Computed values

* magnesium ruthenium arsenide MgRu₂As₂ (space group #139): r²SCAN energy above the convex hull 96 meV per atom, cohesive energy of the solid 4.36 eV atom⁻¹, density of states at the Fermi level 0.32 per eV per atom, band value of the electronic specific heat coefficient 3.75 mJ/(mol K²), calculated density 7.36 g/cm³
* Zr-Ti-Co compound ZrTi₂Co₂ (space group #36): r²SCAN energy above the convex hull 180 meV per atom, cohesive energy of the solid 5.05 eV atom⁻¹, density of states at the Fermi level 0.86 per eV per atom, band value of the electronic specific heat coefficient 10.20 mJ/(mol K²), calculated density 6.49 g/cm³
* Cu-Au-Zn compound CuAuZn₂ (space group #123): r²SCAN energy above the convex hull 16 meV per atom, cohesive energy of the solid 2.72 eV atom⁻¹, density of states at the Fermi level 0.25 per eV per atom, band value of the electronic specific heat coefficient 2.32 mJ/(mol K²), calculated density 11.5 g/cm³, ΔEf with SOC -0.166 eV atom⁻¹
* Sc6Rh5Ga (space group Immm): r²SCAN energy above the convex hull 38 meV per atom, cohesive energy of the solid 5.49 eV atom⁻¹, density of states at the Fermi level 0.46 per eV per atom, band value of the electronic specific heat coefficient 13.1 mJ/(mol K²), calculated density 6.98 g/cm³
* ordered FeSn₀.₅Si₀.₅ (space group #123), in the Fe₂GaSi lattice: PBEsol+DMFT Sommerfeld coefficient 1.738 mJ/(mol K²)
* Hf4Ni15Sn (space group P4/mmm): r²SCAN energy above the convex hull 15 meV per atom, cohesive energy of the solid 5.34 eV atom⁻¹, density of states at the Fermi level 0.09 per eV per atom, band value of the electronic specific heat coefficient 4.4 mJ/(mol K²), calculated density 11.31 g/cm³, ΔEf with SOC -0.418 eV atom⁻¹
* epsilon-Ti2N (space group P42/mnm): PBEsol+DMFT Sommerfeld coefficient 4.377 mJ/(mol K²)
* BaRu3Sn6 (space group Cmcm): r²SCAN energy above the convex hull 0.0 meV per atom, cohesive energy of the solid 4.36 eV atom⁻¹, density of states at the Fermi level 0.41 per eV per atom, band value of the electronic specific heat coefficient 9.7 mJ/(mol K²), calculated density 8.00 g/cm³, ΔEf with SOC -0.312 eV atom⁻¹
* L21 ScCo₂Ge: r²SCAN energy above the convex hull 108 meV per atom, cohesive energy of the solid 4.75 eV atom⁻¹, density of states at the Fermi level 0.23 per eV per atom, band value of the electronic specific heat coefficient 2.16 mJ/(mol K²), calculated density 7.43 g/cm³
* Pd₇SnP₂Te₂ (space group #139): r²SCAN energy above the convex hull 38 meV per atom, cohesive energy of the solid 4.06 eV atom⁻¹, density of states at the Fermi level 0.32 per eV per atom, band value of the electronic specific heat coefficient 9.0 mJ/(mol K²), calculated density 8.80 g/cm³, ΔEf with SOC -0.445 eV atom⁻¹
* aluminum antimonate (AlSbO₄) (space group #65): r2SCAN, quasi-harmonic to first order, at constant pressure, with the electrons' part, if any Cp(300 K) from r2SCAN 102.6 J/(mol K)
* silver aluminate (AgAlO₂) (space group #194): PET-OMAD-S (machine-learned potential) third-law entropy at 298.15 K 73.00 J/(mol K)